PBEsol predicts that hexagonal K₃Sb has a volume of the unit cell of 335.4 Å³ and a number of formula units Z of 2. PBEsol predicts that half-Heusler ScPdSb in F4̄3m, #216 has a volume of the unit cell of 249.3 Å³ and a number of formula units Z of 4. PBEsol predicts that monoclinic Al₃P₂As in C2/m, #12 has a volume of the unit cell (Z = 4) of 524.8 Å³. r2SCAN+rVV10 gives cubic Ra₂PdAg in Fm3̄m, #225 a volume of the unit cell (16 atoms) of 523.4 Å³ and a volume per atom of 32.71 Å³.